Calculated properties

Calculations on B4TaZr (P6/mmm) with r2SCAN yield an unscreened free-carrier plasma energy ħω_p of 7.38 eV, an unscreened plasma energy (minimum over polarisation directions) of 6.99 eV, a lowest volume plasmon energy E_p of 22.24 eV, a plasmonic FOM (−Re ε/Im ε) at 633 nm of 0.42, a solar-weighted absorptance of an optically thick sample of 34 % and a daylight transmission at 10 nm thickness of 30 %.
With r2SCAN, we obtain for Y2AsP (R-3m) an unscreened free-carrier plasma energy ħω_p of 1.76 eV, a lowest volume plasmon energy E_p of 10.91 eV, a solar-weighted absorptance of an optically thick sample of 63 %, a daylight transmission at 10 nm thickness of 41 %, a hyperbolic bandwidth of 0.00 eV and a mean imaginary part of the interband dielectric function from 800 to 2500 nm of 6.1.
With r2SCAN, we obtain for Y2Ni3Cu4 (Fmmm) an unscreened free-carrier plasma energy ħω_p of 3.51 eV, an unscreened plasma energy (minimum over polarisation directions) of 3.05 eV, a lowest volume plasmon energy E_p of 11.19 eV, a plasmonic FOM (−Re ε/Im ε) at 633 nm of 0.40, a solar-weighted absorptance of an optically thick sample of 38 % and a daylight transmission at 10 nm thickness of 31 %.
Calculations on Ca2Ga3Pd4Sn (P-4m2) with r2SCAN yield an unscreened free-carrier plasma energy ħω_p of 4.80 eV, an unscreened plasma energy (minimum over polarisation directions) of 3.93 eV, a lowest volume plasmon energy E_p of 12.35 eV, a plasmonic FOM (−Re ε/Im ε) at 633 nm of 1.3, a solar-weighted absorptance of an optically thick sample of 28 % and a daylight transmission at 10 nm thickness of 39 %.
With r2SCAN, we obtain for Sr2MgNiIn6 (P-3m1) an unscreened free-carrier plasma energy ħω_p of 4.22 eV, an unscreened plasma energy (minimum over polarisation directions) of 3.93 eV, a lowest volume plasmon energy E_p of 11.04 eV, a plasmonic FOM (−Re ε/Im ε) at 633 nm of 0.26, a solar-weighted absorptance of an optically thick sample of 35 % and a daylight transmission at 10 nm thickness of 23 %.
Calculations on L12 La3In (Pm-3m) with r2SCAN yield an unscreened free-carrier plasma energy ħω_p of 3.52 eV, a lowest volume plasmon energy E_p of 9.64 eV, a plasmonic FOM (−Re ε/Im ε) at 633 nm of 0.50, a solar-weighted absorptance of an optically thick sample of 35 %, a daylight transmission at 10 nm thickness of 21 % and a mean imaginary part of the interband dielectric function from 800 to 2500 nm of 43.
With r²SCAN+rVV10, we obtain for AsBaBi (P21/m) an unscreened free-carrier plasma energy ħω_p of 3.16 eV, an unscreened plasma energy (minimum over polarisation directions) of 0.84 eV, a lowest volume plasmon energy E_p of 11.41 eV, a plasmonic FOM (−Re ε/Im ε) at 633 nm of 0.75 and a solar-weighted absorptance of an optically thick sample of 48 %.
With r2SCAN, we obtain for Hf2P2Sc (P4/mbm) an unscreened free-carrier plasma energy ħω_p of 2.23 eV, an unscreened plasma energy (minimum over polarisation directions) of 1.64 eV, a lowest volume plasmon energy E_p of 19.13 eV, a solar-weighted absorptance of an optically thick sample of 49 %, a daylight transmission at 10 nm thickness of 26 % and a hyperbolic bandwidth of 0.00 eV.